First-principles data

With PET-MAD-S 1.6 (machine-learned potential), we obtain for Al$_{2}$I$_{2}$P$_{2}$Zn (P1, #1) a unit cell volume (14 atoms) of 385.6 Å³ and a volume per atom of 27.55 Å³.

With DFT-PBEsol, we obtain for δ′-NNb (P6$_{3}$/mmc, #194) a unit cell volume (Z = 2) of 41.77 Å³.

With rev-vdW-DF2, we obtain for Al$_{2}$IP (P-6m2, #187) a unit cell volume of 216.2 Å³ and a number of atoms in the cell of 8.

Calculations on Al5As3S3 (Cm) with r2SCAN+rVV10 yield a unit cell volume of 488.8 Å³ and a number of atoms in the cell of 22.